Calculated properties

formula, symmetry, functional, result
PbZnS2, P-6m2, r2SCAN+rVV10+SOC, volume of the unit cell (8 atoms) 220.7 Å³; volume per atom 27.59 Å³
Sr3Pd6PtB2, R-3m, r²SCAN, unit-cell volume (hexagonal axes) 630.7 Å³; number of atoms in the cell 36; volume per atom 17.52 Å³